Simulation summary

La5Sn2C2 (Pbam) by r²SCAN => G 24.9 GPa, elastic modulus 64.5 GPa, transverse contraction ratio 0.30, ρ 6.21 g/cm^3, bulk modulus B 51.0 GPa, universal anisotropy index (5G_V/G_R + K_V/K_R − 6) 0.85
Zn4ZrSc5 (P4/mmm, No. 123) by r²SCAN => G 49.1 GPa, elastic modulus 122 GPa, transverse contraction ratio 0.24, ρ 4.89 g/cm^3, bulk modulus B 79.8 GPa, universal anisotropy index (5G_V/G_R + K_V/K_R − 6) 0.95
NiZrMg2 (P4mm, No. 99) by r²SCAN => G 34.4 GPa, elastic modulus 87.2 GPa, transverse contraction ratio 0.27, ρ 4.36 g/cm^3, bulk modulus B 61.3 GPa, universal anisotropy index (5G_V/G_R + K_V/K_R − 6) 1.1
C16H10O2S (P-1, No. 2) by r2SCAN+rVV10 => G 5.6 GPa, elastic modulus 14.8 GPa, transverse contraction ratio 0.32, ρ 1.49 g/cm^3, bulk modulus B 13.1 GPa, universal anisotropy index (5G_V/G_R + K_V/K_R − 6) 4.0
Mn5LaSr4O15 (C2/m, No. 12) by r2SCAN+U => G 122 GPa, elastic modulus 299 GPa, transverse contraction ratio 0.23, ρ 5.96 g/cm^3, bulk modulus B 182 GPa, universal anisotropy index (5G_V/G_R + K_V/K_R − 6) 0.02
Ga4ZnSc (Immm, No. 71) by r²SCAN => G 36.8 GPa, elastic modulus 95.8 GPa, transverse contraction ratio 0.30, ρ 6.36 g/cm^3, bulk modulus B 79.9 GPa, universal anisotropy index (5G_V/G_R + K_V/K_R − 6) 0.14
Ir3Ge7 (Im-3m, No. 229) by r²SCAN => G 101 GPa, elastic modulus 251 GPa, transverse contraction ratio 0.24, ρ 10.9 g/cm^3, bulk modulus B 163 GPa, universal anisotropy index (5G_V/G_R + K_V/K_R − 6) 0.01
LiEu4B3N6 (Im-3m) by r²SCAN => G 42.2 GPa, elastic modulus 108 GPa, transverse contraction ratio 0.28, ρ 6.18 g/cm^3, bulk modulus B 82.4 GPa, universal anisotropy index (5G_V/G_R + K_V/K_R − 6) 0.01 [measured: density 5.93 g/cm³ (cubic, X-ray density)]
Zn4HfSc (Pmmm, No. 47) by r²SCAN => G 69.0 GPa, elastic modulus 169 GPa, transverse contraction ratio 0.23, ρ 8.02 g/cm^3, bulk modulus B 103 GPa, universal anisotropy index (5G_V/G_R + K_V/K_R − 6) 0.22
Zn2GeSiAs4 (I-42m) by r²SCAN => G 45.3 GPa, elastic modulus 113 GPa, transverse contraction ratio 0.24, ρ 5.02 g/cm^3, bulk modulus B 73.2 GPa, universal anisotropy index (5G_V/G_R + K_V/K_R − 6) 0.49
GaY3Se2 (Immm, No. 71) by r²SCAN => G 46.3 GPa, elastic modulus 114 GPa, transverse contraction ratio 0.24, ρ 5.55 g/cm^3, bulk modulus B 72.2 GPa, universal anisotropy index (5G_V/G_R + K_V/K_R − 6) 1.0
C4H5LiO2 (C2/c, No. 15) by r2SCAN+rVV10 => G 9.7 GPa, elastic modulus 24.4 GPa, transverse contraction ratio 0.26, ρ 1.40 g/cm^3, bulk modulus B 15.5 GPa, universal anisotropy index (5G_V/G_R + K_V/K_R − 6) 1.7
Al3RhLa (I4mm, No. 107) by r²SCAN => G 38.0 GPa, elastic modulus 100 GPa, transverse contraction ratio 0.32, ρ 5.32 g/cm^3, bulk modulus B 91.1 GPa, universal anisotropy index (5G_V/G_R + K_V/K_R − 6) 0.14
Ti3Re4Si (Im-3m) by r²SCAN => G 92 GPa, elastic modulus 247 GPa
Zn2Li3SbO6 (C2/m, No. 12) by r²SCAN => G 61 GPa, elastic modulus 155 GPa
TiSn4Ge3O12 (R-3) by r²SCAN => G 25 GPa, elastic modulus 61 GPa
PtCo5 (R32, No. 155) by r²SCAN => G 86 GPa, elastic modulus 228 GPa
Li2MoBr6 (R-3) by r2SCAN+U+rVV10 => G 10 GPa, elastic modulus 25 GPa
NbLi8O6 (P-1, No. 2) by r²SCAN => G 67.0 GPa, elastic modulus 166 GPa, transverse contraction ratio 0.24, ρ 3.13 g/cm^3, bulk modulus B 105 GPa, universal anisotropy index (5G_V/G_R + K_V/K_R − 6) 0.47
AuCu2SiSe4 (I-42m, No. 121) by r²SCAN => G 21.4 GPa, elastic modulus 58.5 GPa, transverse contraction ratio 0.37, ρ 6.39 g/cm^3, bulk modulus B 72.4 GPa, universal anisotropy index (5G_V/G_R + K_V/K_R − 6) 1.3
Co3Si (Fm-3m, No. 225) by r²SCAN => G 102 GPa, elastic modulus 266 GPa
RuFeLa (Imma, No. 74) by r²SCAN => G 25.1 GPa, elastic modulus 70.1 GPa, transverse contraction ratio 0.40, ρ 8.86 g/cm^3, bulk modulus B 114 GPa, universal anisotropy index (5G_V/G_R + K_V/K_R − 6) 1.0
AgNi6Cr (P4/mmm, No. 123) by r²SCAN => G 82.6 GPa, elastic modulus 215 GPa, transverse contraction ratio 0.30, ρ 9.21 g/cm^3, bulk modulus B 183 GPa, universal anisotropy index (5G_V/G_R + K_V/K_R − 6) 0.75
In6RhFe (Pmn21, No. 31) by r²SCAN => G 44 GPa, elastic modulus 110 GPa
EuKSiS4 (P21, No. 4) by r²SCAN => G 13.6 GPa, elastic modulus 34.1 GPa, transverse contraction ratio 0.25, ρ 3.19 g/cm^3, bulk modulus B 22.0 GPa, universal anisotropy index (5G_V/G_R + K_V/K_R − 6) 0.78 [measured: EuKSiS4 (monoclinic): density 3.345 g/cm³ (170 K, calculated from X-ray cell, X-ray diffraction)]
InSr2N (Cmcm, No. 63) by r²SCAN => G 25 GPa, elastic modulus 62 GPa
Nb2BaO4 (Pbcm, No. 57) by r²SCAN => G 65.7 GPa, elastic modulus 172 GPa, transverse contraction ratio 0.31, ρ 6.42 g/cm^3, bulk modulus B 153 GPa, universal anisotropy index (5G_V/G_R + K_V/K_R − 6) 3.6
W4SiB (P4/mcc, No. 124) by r²SCAN => G 162 GPa, elastic modulus 416 GPa, transverse contraction ratio 0.28, ρ 16.1 g/cm^3, bulk modulus B 319 GPa, universal anisotropy index (5G_V/G_R + K_V/K_R − 6) 0.03
TcMn2O6 (P-31m, No. 162) by r²SCAN => G 140 GPa, elastic modulus 355 GPa
Co4Fe3Si (P4/mmm, No. 123) by r²SCAN => G 120 GPa, elastic modulus 303 GPa
Cu8Bi23GdO48 (C2, No. 5) by r2SCAN+U => G 29 GPa, elastic modulus 73 GPa
SrSbO3 (P21/c, No. 14) by r²SCAN => G 59.2 GPa, elastic modulus 155 GPa, transverse contraction ratio 0.31, ρ 5.97 g/cm^3, bulk modulus B 139 GPa, universal anisotropy index (5G_V/G_R + K_V/K_R − 6) 0.16